Computed values

Ba3IrC3N3 (space group P63/m, No. 176) | r2SCAN+SOC (remark: The undoped crystal's own electrons and holes change the coefficient by 10 μV/K or more up to 10¹⁸ per cm³ at 600 K and up to 10¹⁹ at 900 K, and the second set's often at heavier doping and lower temperature too. Those values, of which some even have their sign reversed, hang on the gap, and on giving electrons and holes the same relaxation time. r2SCAN usually makes a gap too narrow. HSE06 gives these bands a gap of 1.15 eV) | S (undoped, τ ∝ 1/DOS, 600 K) -581 uV/K | S (undoped, τ ∝ 1/DOS, 900 K) -401 uV/K
zinc tungsten oxide ZnWO4 (space group P2/c, No. 13), (1 1 0) facet, O-terminated, with O beneath | DFT (r2SCAN) | Δz of surface O (positive away from the slab center) 0.14 Å
BaSn3S4 (space group P21/m) | hybrid DFT (HSE06) | theoretical energy gap 1.52 eV
barium platinum phosphide BaPt3P (space group P4/nmm, No. 129) | DFT (r2SCAN) | electron occupation of the 5p subshell per barium atom 6.0 | EF-referenced center of mass of the occupied Ba 5p partial DOS -12.76 eV | electron occupation of the 5d subshell per platinum atom 9.1 | EF-referenced center of mass of the occupied Pt 5d partial DOS -3.13 eV | electron occupation of the 3p subshell per phosphorus atom 3.7 | EF-referenced center of mass of the occupied P 3p partial DOS -5.01 eV